Calculated properties

* Y$_{3}$Ir$_{2}$Zn (P4/mmm): r2SCAN meta-GGA calculated energy gap 0.00 eV
* Ba$_{4}$Ni (Pm$\bar{3}$m): MS-B86bl atomic volume 52.2 A^3/atom